Calculations on the barium neptunium sulfide Ba$_2$NpS$_4$ (space group Pbam) with r2SCAN+rVV10 yield a unit cell volume of 409.6 Å³, a number of atoms in the cell of 14 and a volume per atom of 29.26 Å³.
With HSE06, we obtain for TiNiGa intermetallic (space group P$\bar{6}$2m) a unit cell volume (Z = 3) of 122.6 Å³.
With r2SCAN, we obtain for In3AlAsSb3 (space group Cm) a unit cell volume of 510.7 Å³ and a number of formula units Z of 2.
With r2SCAN, we obtain for spinel Sn$_3$N$_4$ a unit cell volume of 738.8 Å³ and a number of atoms in the cell of 56.